Computed values

* orthorhombic Ba<sub>2</sub>ScGaS<sub>5</sub> (space group Cmc2<sub>1</sub>): r²SCAN+rVV10 averaged Ba self-IFC 84 N/m, averaged Sc self-IFC 131 N/m, averaged Ga self-IFC 167 N/m, averaged S self-IFC 107 N/m
* tetragonal BaCdPF (space group P4/nmm): r²SCAN averaged Ba self-IFC 86 N/m, averaged Cd self-IFC 77 N/m, averaged P self-IFC 92 N/m, averaged F self-IFC 58 N/m
* Cu2CdSiSe2S2 (space group Fmm2): r²SCAN averaged Cu self-IFC 60 N/m, averaged Cd self-IFC 86 N/m, averaged Si self-IFC 248 N/m, averaged Se self-IFC 151 N/m, averaged S self-IFC 157 N/m
* tetragonal PdBi<sub>2</sub> (space group I4/mmm): r²SCAN+rVV10 averaged Pd self-IFC 44 N/m, averaged Bi self-IFC 60 N/m
* orthorhombic Cs<sub>3</sub>NaPb<sub>4</sub> (space group Cmcm): r²SCAN averaged Cs self-IFC 16 N/m, averaged Na self-IFC 26 N/m, averaged Pb self-IFC 63 N/m
* hexagonal La<sub>5</sub>Sn<sub>3</sub>Br (space group P6<sub>3</sub>/mcm): r²SCAN averaged La self-IFC 66 N/m, averaged Sn self-IFC 67 N/m, averaged Br self-IFC 72 N/m
* Rb3SbS3 (space group P213): r²SCAN+rVV10 averaged Rb self-IFC 32 N/m, averaged Sb self-IFC 183 N/m, averaged S self-IFC 83 N/m
* monoclinic Li<sub>5</sub>AlS<sub>4</sub> (space group P2<sub>1</sub>/m): r²SCAN averaged Li self-IFC 41 N/m, averaged Al self-IFC 220 N/m, averaged S self-IFC 118 N/m
* orthorhombic BaS<sub>3</sub> (space group P2<sub>1</sub>2<sub>1</sub>2): r²SCAN+rVV10 averaged Ba self-IFC 60 N/m, averaged S self-IFC 124 N/m
* triclinic ZnSnF<sub>4</sub> (space group P1): r²SCAN averaged Zn self-IFC 171 N/m, averaged Sn self-IFC 158 N/m, averaged F self-IFC 94 N/m